{"compound": "LiCoFeO3", "space_group": "C2", "method": "DFT (PBEsol)", "remark": "doubtful: it relaxed to a cell whose proportions differ from the given one's by over 8%", "volume of the unit cell (Z = 4) [Å³]": 204.5, "volume per atom [Å³]": 8.521}
{"compound": "AgSb", "space_group": "P3m1", "method": "DFT (PBEsol)", "volume of the unit cell (4 atoms) [Å³]": 87.17}
{"compound": "Na2TeF6", "space_group": "P-31c", "method": "DFT (PBEsol)", "volume of the unit cell [Å³]": 275.0, "number of atoms in the cell": 18, "volume per atom [Å³]": 15.28}
{"compound": "Mg2CdS2Te", "space_group": "Cmc21", "method": "HSE06 hybrid DFT", "volume of the unit cell [Å³]": 636.6, "number of atoms in the cell": 24, "volume per atom [Å³]": 26.52}
{"compound": "BaAs2Bi", "space_group": "C2/m", "method": "DFT (PBEsol)", "volume of the unit cell (Z = 4) [Å³]": 479.6, "volume per atom [Å³]": 29.98}
{"compound": "Zn3Te2Cl2", "space_group": "I213", "method": "PBE0-1/3+SOC", "volume of the unit cell [Å³]": 744.3, "number of formula units Z": 4}
{"compound": "Mg3ZnO4", "space_group": "Pm-3m", "method": "WC", "volume of the unit cell [Å³]": 76.68, "number of formula units Z": 1}
{"compound": "Sc2TiP3", "space_group": "P-3m1", "method": "DFT (PBEsol)", "volume of the unit cell [Å³]": 101.7, "number of atoms in the cell": 6, "volume per atom [Å³]": 16.95}